First-principles data

Crystal, Symmetry, Theory, Total spin moment per formula unit [μB]
Tl3Fe2Cl9, P63mc, r²SCAN+U+rVV10, 0.00